crystal, space group, system, theory, result
Ta6Te3S, Amm2, -2% strain applied along the [010] axis, rVV10, lowest Γ-point phonon frequency excluding acoustic modes (imaginary reported as negative) 43.73 cm-1
Pt5Os, Cmmm, -, HISS, lowest Γ-point phonon frequency excluding acoustic modes (imaginary reported as negative) 97.55 cm-1
RuNb3, Fm-3m, -, hybrid DFT (HSE06), lowest Γ-point phonon frequency excluding acoustic modes (imaginary reported as negative) 198.0 cm-1
K2AlTlI6, R3, -, DFT (r2SCAN), "lowest Γ-point phonon frequency excluding acoustic modes (imaginary reported as negative) 28.97 cm-1; mean high-frequency relative permittivity 3.887; n_avg (long-wavelength limit, mean over directions) 1.972"
ScYNaKS4, P2/m, -, r2SCAN+D3(BJ), "lowest Γ-point phonon frequency excluding acoustic modes (imaginary reported as negative) 97.37 cm-1; mean high-frequency relative permittivity 4.949; n_avg (long-wavelength limit, mean over directions) 2.224"
Cu2SiS3, Imm2, -, PET-OMat-S+D3(BJ) (machine-learned potential), lowest Γ-point phonon frequency excluding acoustic modes (imaginary reported as negative) 70.82 cm-1
SiO2, P-3m1, -, rVV10, lowest Γ-point phonon frequency excluding acoustic modes (imaginary reported as negative) 524.8 cm-1
BiNa2CsBr6, R3, -, DFT (PBEsol), "lowest Γ-point phonon frequency excluding acoustic modes (imaginary reported as negative) 29.54 cm-1; mean high-frequency relative permittivity 3.485; n_avg (long-wavelength limit, mean over directions) 1.867; Δn (ne − no) -0.012"
In2SbSe, P4/mmm, fixed In2SbTe cell, DFT (r2SCAN), lowest Γ-point phonon frequency excluding acoustic modes (imaginary reported as negative) -52.85 cm-1
AgZn2Nb, P4/mmm, -, hybrid DFT (HSE06), lowest Γ-point phonon frequency excluding acoustic modes (imaginary reported as negative) 93.21 cm-1
SnTiS2Se2, Imm2, -, DFT (PBEsol), lowest Γ-point phonon frequency excluding acoustic modes (imaginary reported as negative) 39.80 cm-1
CoNi3Pt2, P3m1, -, DFT (PBEsol), lowest Γ-point phonon frequency excluding acoustic modes (imaginary reported as negative) 45.67 cm-1
Hg2PoTe, P4/mmm, +1% uniaxial strain along [110], DFT (PBEsol), lowest Γ-point phonon frequency excluding acoustic modes (imaginary reported as negative) 17.07 cm-1
AgMgRbTe2, I-4m2, "uniaxially strained by +1% along [001], zero transverse strain", DFT (r2SCAN), "lowest Γ-point phonon frequency excluding acoustic modes (imaginary reported as negative) 44.11 cm-1; mean high-frequency relative permittivity 5.355; n_avg (long-wavelength limit, mean over directions) 2.314"
In2Ba3As3P, C2, external pressure of 4 GPa, hybrid DFT (HSE06), lowest Γ-point phonon frequency excluding acoustic modes (imaginary reported as negative) 46.21 cm-1
Ca2Ba2IBr7, Cm, fixed Sr2Ca2IBr7 cell, HSE06+D3(BJ), lowest Γ-point phonon frequency excluding acoustic modes (imaginary reported as negative) 16.68 cm-1